## Ba3Fe2O8 (C2/m), double counting: following, bands: r2scan, kelvin: 600
r²SCAN+DMFT at 600 K results
share of the density of states projected onto magnetic ions at the poorer gap edge in dynamical mean-field theory (0 if there is no gap or a wide band sets it): 0.00 %

## NaV4S8 (Cm), double counting: fixed, bands: pbesol, kelvin: 600
PBEsol+DMFT at 600 K with a fixed double counting results
share of the density of states projected onto magnetic ions at the poorer gap edge in dynamical mean-field theory (0 if there is no gap or a wide band sets it): 0.00 %

## Ti5Fe2SiC5 (P4/mmm), double counting: fixed, bands: pbesol, kelvin: 600
PBEsol+DMFT at 600 K with a fixed double counting results
share of the density of states projected onto magnetic ions at the poorer gap edge in dynamical mean-field theory (0 if there is no gap or a wide band sets it): 0.00 %

## Ni2Pd2H (P4/mmm), double counting: fixed, kelvin: 600
PBEsol+DMFT at 600 K with a fixed double counting results
share of the density of states projected onto magnetic ions at the poorer gap edge in dynamical mean-field theory (0 if there is no gap or a wide band sets it): 0.00 %